First-principles data

TaRuAgAl in I$\bar{4}$m2; GGA-PBEsol; conventional cell volume 123.7 Å³; number of formula units Z 2; volume per atom 15.47 Å³